Simulation summary

We ran optPBE-vdW on Zr2Cu3AgSi4 (#21) and found that its unit cell volume (Z = 2) is 308.8 Å³ and its volume per atom is 15.44 Å³. We ran r²SCAN on Co2PdZn2 (#123) and found that its unit cell volume (10 atoms) is 126.1 Å³. We ran r²SCAN+rVV10 on Ag5MgCl12 (#12) and found that its unit cell volume (36 atoms) is 833.0 Å³. When ZrHfO4 (Pmc21) is calculated with GGA-PBEsol, the unit cell volume is 249.4 Å³ and the number of formula units Z is 2. When Fe2O2BrF (#11) is calculated with r²SCAN+rVV10, the unit cell volume is 182.8 Å³ and the number of atoms in the cell is 12. When YZrCu (#63) is calculated with r²SCAN, the unit cell volume (Z = 4) is 261.4 Å³ and the volume per atom is 21.78 Å³. When Re2S3Te (#156) is calculated with PBE+D3(BJ), the unit cell volume is 111.7 Å³ and the number of formula units Z is 1. We ran r²SCAN on BeCdZn2P4 (#4) and found that its unit cell volume is 274.1 Å³, its number of formula units Z is 2 and its volume per atom is 17.13 Å³. We ran PET-OMat-S (machine-learned potential) on FeCo3Pd2 (P2/m) and found that its unit cell volume (6 atoms) is 76.13 Å³ and its volume per atom is 12.69 Å³. When TiRuTe (F-43m) is calculated with LDA, the unit cell volume (12 atoms) is 219.0 Å³ and the volume per atom is 18.25 Å³. When YVAs4 (#31) is calculated with LDA, the unit cell volume is 214.1 Å³ and the number of formula units Z is 2. We ran PET-OMat-S (machine-learned potential) on KFe2As2 (I4/mmm) and found that its unit cell volume is 199.6 Å³, its number of atoms in the cell is 10 and its volume per atom is 19.96 Å³. When GdBrCl (#160) is calculated with r²SCAN+rVV10, the unit cell volume (hexagonal axes) is 250.7 Å³, the number of formula units Z is 3 and the volume per atom is 27.85 Å³. When PbIF (R-3m) is calculated with r²SCAN+rVV10, the unit cell volume (hexagonal axes, 18 atoms) is 518.0 Å³ and the volume per atom is 28.78 Å³. We ran SevenNet-l3i5 (machine-learned potential) on L12 TiCo3 (Pm-3m) and found that its unit cell volume is 46.75 Å³, its number of formula units Z is 1 and its volume per atom is 11.69 Å³. We ran rVV10+SOC on cubic NaGeI3 and found that its unit cell volume (5 atoms) is 204.5 Å³. When InGa3O6 (#155) is calculated with GFN1-xTB (tight binding), the unit cell volume (hexagonal axes) is 660.6 Å³ and the number of formula units Z is 6. When Sr3Bi2Se6 (R-3m) is calculated with r²SCAN+rVV10, the unit cell volume (hexagonal axes, Z = 3) is 982.4 Å³. When PtICl (#2) is calculated with r²SCAN+rVV10, the unit cell volume (Z = 2) is 167.2 Å³. When BeZn3Te4 (I-42m) is calculated with HSE06, the unit cell volume is 434.6 Å³, the number of atoms in the cell is 16 and the volume per atom is 27.17 Å³. We ran r²SCAN on CuSc2O4 (#11) and found that its unit cell volume (Z = 2) is 165.5 Å³ and its volume per atom is 11.82 Å³. When Rb3Sb2Br9 (#164) is calculated with optB88-vdW, the unit cell volume (Z = 1) is 505.5 Å³. When Tl2SrSe2 (#166) is calculated with r²SCAN, the unit cell volume (hexagonal axes, 15 atoms) is 488.7 Å³. We ran vdW-DF-cx on Zr2GeAs3 (#115) and found that its unit cell volume is 111.8 Å³ and its number of formula units Z is 1.